Calculated properties

crystal, symmetry, method, relaxation strain of the exfoliated layer [%], interlayer spacing in the crystal [angstrom], minimum interlayer atom–atom distance [angstrom]
Ge2 Mn1 Se4, R-3m, r2SCAN+rVV10, 0.0, 12.79, 3.77
YAsOSe2, P4/nmm, r2SCAN+rVV10, -0.2, 13.96, 3.40